First-principles data

r2SCAN+U predicts that La<sub>2</sub>NiSnO<sub>6</sub> in P2<sub>1</sub>/c has a B/G of 2.29, a longitudinal sound velocity v<sub>L</sub> of 5.95 km s⁻¹, a speed of sound (transverse waves) of 3.13 km s⁻¹, an average acoustic velocity of 3.50 km s⁻¹, a Debye temperature (Θ<sub>D</sub>) of 443 K and a minimum lattice thermal conductivity κ<sub>min</sub> of 1.2 W m⁻¹ K⁻¹. r2SCAN gives La6MgSn in P4/mmm (remark: metallic, and in good metals electrons carry most of the heat) a B/G of 1.90, a longitudinal sound velocity v<sub>L</sub> of 3.09 km s⁻¹, a speed of sound (transverse waves) of 1.72 km s⁻¹, an average acoustic velocity of 1.91 km s⁻¹, a Debye temperature (Θ<sub>D</sub>) of 178 K and a minimum lattice thermal conductivity κ<sub>min</sub> of 0.35 W m⁻¹ K⁻¹. r2SCAN predicts that BaMgZnS<sub>3</sub> in Cmcm has a B/G of 1.85, a longitudinal sound velocity v<sub>L</sub> of 4.70 km s⁻¹, a speed of sound (transverse waves) of 2.63 km s⁻¹, an average acoustic velocity of 2.93 km s⁻¹, a Debye temperature (Θ<sub>D</sub>) of 310 K and a minimum lattice thermal conductivity κ<sub>min</sub> of 0.70 W m⁻¹ K⁻¹. r2SCAN+U predicts that SrZnMnF<sub>6</sub> in P312 has a B/G of 2.89, a longitudinal sound velocity v<sub>L</sub> of 5.06 km s⁻¹, a speed of sound (transverse waves) of 2.46 km s⁻¹, an average acoustic velocity of 2.76 km s⁻¹, a Debye temperature (Θ<sub>D</sub>) of 336 K and a minimum lattice thermal conductivity κ<sub>min</sub> of 0.92 W m⁻¹ K⁻¹. r2SCAN predicts that Ca<sub>3</sub>Hf<sub>2</sub>TaN<sub>6</sub> in C2/m (remark: metallic, and in good metals electrons carry most of the heat) has a B/G of 1.30, a longitudinal sound velocity v<sub>L</sub> of 6.91 km s⁻¹, a speed of sound (transverse waves) of 4.26 km s⁻¹, an average acoustic velocity of 4.70 km s⁻¹, a Debye temperature (Θ<sub>D</sub>) of 601 K and a minimum lattice thermal conductivity κ<sub>min</sub> of 1.6 W m⁻¹ K⁻¹. r2SCAN+rVV10 predicts that C12H10BrNO in P-1 has a B/G of 2.74, a longitudinal sound velocity v<sub>L</sub> of 3.29 km s⁻¹, a speed of sound (transverse waves) of 1.63 km s⁻¹, an average acoustic velocity of 1.83 km s⁻¹, a Debye temperature (Θ<sub>D</sub>) of 249 K and a minimum lattice thermal conductivity κ<sub>min</sub> of 0.76 W m⁻¹ K⁻¹. r2SCAN+rVV10 gives Mn<sub>3</sub>Sb<sub>4</sub>(N<sub>2</sub>H<sub>4</sub>)<sub>2</sub>(OH)<sub>2</sub>S<sub>8</sub> in P-1 a B/G of 2.02, a longitudinal sound velocity v<sub>L</sub> of 3.74 km s⁻¹, a speed of sound (transverse waves) of 2.04 km s⁻¹, an average acoustic velocity of 2.27 km s⁻¹, a Debye temperature (Θ<sub>D</sub>) of 276 K and a minimum lattice thermal conductivity κ<sub>min</sub> of 0.72 W m⁻¹ K⁻¹. r2SCAN predicts that CuFe<sub>2</sub>Rh<sub>3</sub>S<sub>8</sub> in R3m has a B/G of 2.28, a longitudinal sound velocity v<sub>L</sub> of 5.70 km s⁻¹, a speed of sound (transverse waves) of 3.00 km s⁻¹, an average acoustic velocity of 3.36 km s⁻¹, a Debye temperature (Θ<sub>D</sub>) of 388 K and a minimum lattice thermal conductivity κ<sub>min</sub> of 0.98 W m⁻¹ K⁻¹. r2SCAN gives HfNiZn<sub>2</sub> in Cmcm (remark: metallic, and in good metals electrons carry most of the heat) a B/G of 2.88, a longitudinal sound velocity v<sub>L</sub> of 4.45 km s⁻¹, a speed of sound (transverse waves) of 2.17 km s⁻¹, an average acoustic velocity of 2.44 km s⁻¹, a Debye temperature (Θ<sub>D</sub>) of 296 K and a minimum lattice thermal conductivity κ<sub>min</sub> of 0.81 W m⁻¹ K⁻¹. r2SCAN+rVV10 predicts that AlGeSe in R-3m has a B/G of 1.64, a longitudinal sound velocity v<sub>L</sub> of 4.09 km s⁻¹, a speed of sound (transverse waves) of 2.37 km s⁻¹, an average acoustic velocity of 2.63 km s⁻¹, a Debye temperature (Θ<sub>D</sub>) of 271 K and a minimum lattice thermal conductivity κ<sub>min</sub> of 0.59 W m⁻¹ K⁻¹. r2SCAN gives SrCaRu<sub>2</sub>O<sub>6</sub> in Pmc2<sub>1</sub> (remark: metallic, and in good metals electrons carry most of the heat) a B/G of 2.34, a longitudinal sound velocity v<sub>L</sub> of 7.07 km s⁻¹, a speed of sound (transverse waves) of 3.69 km s⁻¹, an average acoustic velocity of 4.13 km s⁻¹, a Debye temperature (Θ<sub>D</sub>) of 540 K and a minimum lattice thermal conductivity κ<sub>min</sub> of 1.6 W m⁻¹ K⁻¹. r2SCAN+U predicts that Ni<sub>3</sub>Se<sub>4</sub>O<sub>10</sub>Cl<sub>2</sub> in C2/m has a B/G of 1.69, a longitudinal sound velocity v<sub>L</sub> of 4.51 km s⁻¹, a speed of sound (transverse waves) of 2.59 km s⁻¹, an average acoustic velocity of 2.88 km s⁻¹, a Debye temperature (Θ<sub>D</sub>) of 350 K and a minimum lattice thermal conductivity κ<sub>min</sub> of 0.90 W m⁻¹ K⁻¹. r2SCAN predicts that Mg<sub>3</sub>Rh<sub>2</sub>Sn<sub>2</sub> in R-3m (remark: metallic, and in good metals electrons carry most of the heat) has a B/G of 2.94, a longitudinal sound velocity v<sub>L</sub> of 4.62 km s⁻¹, a speed of sound (transverse waves) of 2.24 km s⁻¹, an average acoustic velocity of 2.51 km s⁻¹, a Debye temperature (Θ<sub>D</sub>) of 283 K and a minimum lattice thermal conductivity κ<sub>min</sub> of 0.72 W m⁻¹ K⁻¹. r2SCAN predicts that Ba3GaN3 in P63/m has a B/G of 2.01, a longitudinal sound velocity v<sub>L</sub> of 3.70 km s⁻¹, a speed of sound (transverse waves) of 2.02 km s⁻¹, an average acoustic velocity of 2.26 km s⁻¹, a Debye temperature (Θ<sub>D</sub>) of 237 K and a minimum lattice thermal conductivity κ<sub>min</sub> of 0.53 W m⁻¹ K⁻¹. r2SCAN predicts that LaAgW2O8 in P-1 has a B/G of 2.20, a longitudinal sound velocity v<sub>L</sub> of 4.15 km s⁻¹, a speed of sound (transverse waves) of 2.21 km s⁻¹, an average acoustic velocity of 2.47 km s⁻¹, a Debye temperature (Θ<sub>D</sub>) of 306 K and a minimum lattice thermal conductivity κ<sub>min</sub> of 0.83 W m⁻¹ K⁻¹. r2SCAN+rVV10 gives La<sub>4</sub>YS<sub>4</sub> in I4/m (remark: metallic, and in good metals electrons carry most of the heat) a B/G of 1.95, a longitudinal sound velocity v<sub>L</sub> of 4.81 km s⁻¹, a speed of sound (transverse waves) of 2.65 km s⁻¹, an average acoustic velocity of 2.96 km s⁻¹, a Debye temperature (Θ<sub>D</sub>) of 295 K and a minimum lattice thermal conductivity κ<sub>min</sub> of 0.63 W m⁻¹ K⁻¹. r2SCAN+rVV10 predicts that CaSnSe<sub>2</sub>F in P4/nmm (remark: metallic, and in good metals electrons carry most of the heat) has a B/G of 1.99, a longitudinal sound velocity v<sub>L</sub> of 4.07 km s⁻¹, a speed of sound (transverse waves) of 2.23 km s⁻¹, an average acoustic velocity of 2.49 km s⁻¹, a Debye temperature (Θ<sub>D</sub>) of 263 K and a minimum lattice thermal conductivity κ<sub>min</sub> of 0.60 W m⁻¹ K⁻¹. r2SCAN gives Hf3ZrN4 in P63/mmc (remark: metallic, and in good metals electrons carry most of the heat) a B/G of 1.57, a longitudinal sound velocity v<sub>L</sub> of 6.46 km s⁻¹, a speed of sound (transverse waves) of 3.79 km s⁻¹, an average acoustic velocity of 4.20 km s⁻¹, a Debye temperature (Θ<sub>D</sub>) of 551 K and a minimum lattice thermal conductivity κ<sub>min</sub> of 1.5 W m⁻¹ K⁻¹. r2SCAN predicts that Y<sub>4</sub>ZrP<sub>5</sub> in I4/mmm (remark: metallic, and in good metals electrons carry most of the heat) has a B/G of 1.41, a longitudinal sound velocity v<sub>L</sub> of 6.49 km s⁻¹, a speed of sound (transverse waves) of 3.92 km s⁻¹, an average acoustic velocity of 4.33 km s⁻¹, a Debye temperature (Θ<sub>D</sub>) of 461 K and a minimum lattice thermal conductivity κ<sub>min</sub> of 1.0 W m⁻¹ K⁻¹. r2SCAN+U predicts that K<sub>2</sub>TiF<sub>5</sub> in Pnma has a B/G of 2.02, a longitudinal sound velocity v<sub>L</sub> of 4.67 km s⁻¹, a speed of sound (transverse waves) of 2.55 km s⁻¹, an average acoustic velocity of 2.85 km s⁻¹, a Debye temperature (Θ<sub>D</sub>) of 342 K and a minimum lattice thermal conductivity κ<sub>min</sub> of 0.89 W m⁻¹ K⁻¹. r2SCAN gives Mn(BH<sub>4</sub>)<sub>2</sub> in P-4n2 a B/G of 3.14, a longitudinal sound velocity v<sub>L</sub> of 5.38 km s⁻¹, a speed of sound (transverse waves) of 2.54 km s⁻¹, an average acoustic velocity of 2.86 km s⁻¹, a Debye temperature (Θ<sub>D</sub>) of 421 K and a minimum lattice thermal conductivity κ<sub>min</sub> of 1.4 W m⁻¹ K⁻¹. r2SCAN gives LaYbO<sub>3</sub> in Pnma a B/G of 2.19, a longitudinal sound velocity v<sub>L</sub> of 5.47 km s⁻¹, a speed of sound (transverse waves) of 2.91 km s⁻¹, an average acoustic velocity of 3.26 km s⁻¹, a Debye temperature (Θ<sub>D</sub>) of 395 K and a minimum lattice thermal conductivity κ<sub>min</sub> of 1.0 W m⁻¹ K⁻¹. r2SCAN+U predicts that Sr<sub>2</sub>Ni(SeO<sub>3</sub>)<sub>2</sub>Cl<sub>2</sub> in P2<sub>1</sub>/c has a B/G of 2.08, a longitudinal sound velocity v<sub>L</sub> of 4.71 km s⁻¹, a speed of sound (transverse waves) of 2.55 km s⁻¹, an average acoustic velocity of 2.84 km s⁻¹, a Debye temperature (Θ<sub>D</sub>) of 334 K and a minimum lattice thermal conductivity κ<sub>min</sub> of 0.85 W m⁻¹ K⁻¹. r2SCAN+rVV10 predicts that HgCd3S4 in Pmn21 has a B/G of 4.13, a longitudinal sound velocity v<sub>L</sub> of 3.88 km s⁻¹, a speed of sound (transverse waves) of 1.66 km s⁻¹, an average acoustic velocity of 1.88 km s⁻¹, a Debye temperature (Θ<sub>D</sub>) of 191 K and a minimum lattice thermal conductivity κ<sub>min</sub> of 0.47 W m⁻¹ K⁻¹.